Simulation summary

| Formula | Symmetry | Theory | Result |
|---|---|---|---|
| RuO4 | C2/c | BEEF-vdW | volume of the conventional unit cell 361.6 Å³; number of atoms in the cell 20; volume per atom 18.08 Å³ |
| V14Cd3C7 | P-3m1 | r2SCAN meta-GGA | volume of the unit cell 287.0 Å³; number of atoms in the cell 24 |
| CdCN2 | R-3m | r2SCAN meta-GGA | unit-cell volume (hexagonal axes, 12 atoms) 158.5 Å³ |
| intermetallic Co₆PdPt | No. 225 | DFT (PBEsol) | cell volume (Z = 4) 374.1 Å³; volume per atom 11.69 Å³ |
| La3Co4Ni11 | Cmmm | r2SCAN meta-GGA | unit-cell volume 513.7 Å³; number of formula units Z 2 |
| SnLa₈Sr₂Si₅O₂₆ | No. 1 | r2SCAN meta-GGA | unit cell volume 606.5 Å³; number of formula units Z 1 |
| Ga3BN2P2 | P3m1 | LAK | cell volume V 112.3 Å³; number of atoms in the cell 8 |
| intermetallic CsSnBi | No. 44 | PBE0 | unit cell volume 525.2 Å³; number of atoms in the cell 12; volume per atom 43.77 Å³ |
| Ta₄HfC₃N | No. 8 | PET-OMAD-S (machine-learned potential) | unit cell volume 217.1 Å³; number of formula units Z 2; volume per atom 12.06 Å³ |
| SnMg₂GeO₄ | No. 8 | DFT-LDA | unit cell volume (16 atoms) 193.5 Å³ |
| indium gallium phosphide InGa₂P₃ | No. 36 | r2SCAN meta-GGA | conventional cell volume 527.1 Å³; number of atoms in the cell 24 |
| sodium lithium gallium phosphide NaLi₂GaP₂ | No. 122 | r2SCAN+rVV10 | cell volume V 432.7 Å³; number of formula units Z 4 |
| indium copper tin antimonide In₂Cu₃SnSb₃ | No. 8 | DFT (PBEsol) | volume of the unit cell 392.1 Å³; number of formula units Z 2 |
| iridium palladium silicide IrPdSi₂ | No. 26 | LAK | cell volume (8 atoms) 119.0 Å³ |
| VB | I41/amd | r2SCAN meta-GGA | unit cell volume (16 atoms) 143.4 Å³ |
| LaV2CoIr | Cmcm | HSE06 hybrid DFT | volume of the unit cell 348.1 Å³; number of atoms in the cell 20 |
| gadolinium ruthenium zinc boride GdRuZnB₆ | No. 55 | r2SCAN meta-GGA | conventional cell volume 354.6 Å³; number of formula units Z 4; volume per atom 9.850 Å³ |
| SnPb2CGe2 | P3m1 | vdW-DF-C09 | volume of the unit cell 151.6 Å³; number of atoms in the cell 6; volume per atom 25.26 Å³ |
| pyrite-type CdSe₂ | - | PET-OMat-S (machine-learned potential) | unit cell volume (12 atoms) 309.5 Å³ |
| Ba4SeSH4 | Cmmm | PET-OMat-S+D3(BJ) (machine-learned potential) | unit cell volume (20 atoms) 464.1 Å³; volume per atom 23.21 Å³ |
| indium selenoiodide (InSeI) | No. 12 | HSE06+D3 | cell volume 439.8 Å³; number of formula units Z 4 |
| theta-copper dialuminide | No. 140 | r2SCAN+rVV10 | volume of the unit cell (Z = 4) 171.7 Å³ |
| beryllium silver titanium oxide BeAg₂TiO₄ | No. 121 | r2SCAN meta-GGA | cell volume 192.3 Å³; number of formula units Z 2 |
| intermetallic LaPt₃ | No. 221 | DFT (PBE) | cell volume (4 atoms) 76.00 Å³ |